DFT results

r2SCAN+rVV10 gives Rb₃YU₂Se₆ [C2/m] a largest on-site spin moment (sphere-integrated) of 2.68 μ_B.
r2SCAN meta-GGA gives ZrSnO4 [C2/c] a ratio of bulk modulus to shear modulus of 2.28, a longitudinal sound velocity of 6.97 km/s, a transverse elastic wave velocity v_t of 3.67 km/s, a Debye-averaged speed of sound of 4.10 km/s, a T_Debye of 541 K and a minimum phonon thermal conductivity of 1.6 W/mK.
r2SCAN+rVV10 predicts that Fm-3m HfO2(110) on P-1 HfZrO4(001) [baddeleyite (001)] has a work of separation W_sep of 2.01 J m⁻², a minimum interfacial distance of 1.93 Å and a potential step due to the interface dipole of -1.27 eV.
r2SCAN meta-GGA predicts that lithium niobite (LiNbO₂) has a min. optical phonon freq. at Γ (imag. as negative) of 71.29 cm-1, a mean electronic dielectric constant ε_∞ of 8.260 and a long-wavelength index of refraction (isotropic average) of 2.874.
r2SCAN meta-GGA predicts that IrPt₂Ge₄ [C2/m] has an elastic modulus c46 of 21.5 GPa.
r2SCAN+rVV10 with HSE06 band edges gives a missing Bi atom (VBi) in rhombohedral bismuth triselenide (in the growth environment that most promotes this defect) a charge-state +2 formation energy (E_F at the VB maximum) of 1.12 eV, a charge-state +1 formation energy (E_F at the VB maximum) of 0.93 eV, a charge-state -1 formation energy (E_F at the VB maximum) of 1.93 eV and a charge-state -3 formation energy (E_F at the VB maximum) of 2.33 eV.
r2SCAN with spin–orbit coupling gives holes in ordered Mg₀.₅Hg₀.₅Se [Cm] (remark: The undoped crystal's own electrons and holes change the coefficient by 10 μV/K or more up to 10¹⁸ per cm³ at 900 K, and the second set's often at heavier doping and lower temperature too. Those values hang on the gap, and on giving electrons and holes the same relaxation time. r2SCAN usually makes a gap too narrow. HSE06 gives these bands a gap of 1.43 eV) a thermopower at 600 K for a doping level of 1e+18 cm⁻³ of 623 uV/K, a thermopower at 600 K for a doping level of 1e+19 cm⁻³ of 426 uV/K, a thermopower at 600 K for a doping level of 1e+20 cm⁻³ of 243 uV/K and a thermopower at 600 K for a doping level of 1e+21 cm⁻³ of 103 uV/K.
a dielectric-dependent hybrid with spin–orbit coupling gives the K₀.₅Na₀.₅SbO₃/Ca₀.₅Pb₀.₅TiO₃ interface, (001) orientation, at the in-plane lattice constant of Ca₀.₅Pb₀.₅TiO₃ a ΔE_v (K₀.₅Na₀.₅SbO₃ relative to Ca₀.₅Pb₀.₅TiO₃) of -2.221 eV, a calculated band gap E_g of K₀.₅Na₀.₅SbO₃ of 2.727 eV and a calculated band gap E_g of Ca₀.₅Pb₀.₅TiO₃ of 2.221 eV.
r2SCAN meta-GGA gives La₂MgIn₂ [C2/m] an elastic modulus c46 of 0.7 GPa.
r2SCAN meta-GGA gives Ba₂HfP₂N₆ [R3̄m] an electron occupation of the 2p subshell per nitrogen atom of 4.3 and an occupied N 2p band center relative to the valence band maximum of -3.19 eV.
PET-OMAD-S (machine-learned potential) gives hcp Ru [P63/mmc] (+3% uniaxial strain along [11-20], other dimensions held) a strain energy per atom of 20.05 meV atom⁻¹ and a uniaxial stress (tension positive) of 15.57 GPa.
r2SCAN meta-GGA gives B1 niobium(IV) carbide an E_f of -0.64 eV/atom. In experiments on it, the formation enthalpy is -33.2 kcal/mol (298 K).
r2SCAN+rVV10 with HSE06 band edges predicts that Cd on the Te site (CdTe) in ordered Mg₀.₇₅Cd₀.₂₅Te [P4̄3m] has a (+/2+) CTL above the VBM of 1.44 eV, a (+/2+) CTL below the CBM of 1.31 eV, a (0/+) CTL above the VBM of 1.49 eV, a (0/+) CTL below the CBM of 1.27 eV, a (-/0) CTL above the VBM of 2.34 eV and a (-/0) CTL below the CBM of 0.42 eV.
r2SCAN+rVV10, against HSE06's band edges gives a Cr dopant on a Sb site (CrSb) in ordered Sb₂Se₂.₂₅S₀.₇₅ [P1̄] an acceptor level above the VBM of 1.17 eV and a depth ΔE of the deepest defect level from the closer of E_c and E_v of 0.32 eV.
r2SCAN meta-GGA predicts that Ti3NiAl2N [Fd-3m] has a wavelength of the reflectance dip of 420 nm and a reflectance at the local minimum of the reflection spectrum of 42 %.
r2SCAN+rVV10 with HSE06 band edges gives an O dopant on a Sb site (OSb) in BaMg₂Sb₂ [P3̄m1] (in the growth environment that most promotes this defect) a defect formation energy E^f for a mid-gap Fermi level of 2.66 eV.